First-principles data

Calculations on LiMn4C3 in P4/mmm, tetragonal with DFT-r2SCAN yield an E_f of 0.2 eV atom⁻¹.

With r2SCAN+rVV10, we obtain for Bi2In2S5 in P-3m1, trigonal an E_f of -0.5 eV atom⁻¹.

With r2SCAN+rVV10, we obtain for Pb(SH)Br in C2/m, monoclinic an E_f of -0.6 eV atom⁻¹.

Calculations on alpha-FeP4 in P2_1/c, monoclinic with r2SCAN0 yield an E_f of -0.2 eV atom⁻¹.

With MACE-MPA-0 (machine-learned potential), we obtain for Co3IrPt8 in C2/m, monoclinic an E_f of 0.0 eV atom⁻¹.

Calculations on V3Cu4 in Fmmm, orthorhombic with DFT-PBEsol yield an E_f of 0.0 eV atom⁻¹.

With DFT-HSE06, we obtain for CdMg6S7 in R3m, rhombohedral an E_f of -1.5 eV atom⁻¹.

Calculations on La2Rh2AlSi in P4mm, tetragonal with DFT-PBEsol yield an E_f of -0.9 eV atom⁻¹.

With PBEsol+D3, we obtain for Ga4NP2As in P3m1 (remark: doubtful: it includes the strain energy of another functional's geometry) an E_f of -0.2 eV atom⁻¹.

Calculations on Ca8RhAg2 in C2/m with DFT-r2SCAN yield an E_f of -0.2 eV atom⁻¹.

Calculations on Cs3In2F9 in P-3m1, trigonal with DFT-r2SCAN yield an E_f of -2.9 eV atom⁻¹.

With DFT-HSE06, we obtain for Al5N2As3 in Imm2 an E_f of -0.7 eV atom⁻¹.

Calculations on colusite-type Cu13TiSb3S16 with DFT-r2SCAN yield an E_f of -0.4 eV atom⁻¹.

Calculations on Ga3AsSb2 in P-4m2, tetragonal with DFT-r2SCAN yield an E_f of -0.3 eV atom⁻¹.

With DFT-r2SCAN, we obtain for CrNi27Si26 in Pm-3m, cubic an E_f of -0.3 eV atom⁻¹.

With PET-MAD-S 1.6 (machine-learned potential), we obtain for Ag5Ge in Amm2, orthorhombic an E_f of 0.1 eV atom⁻¹.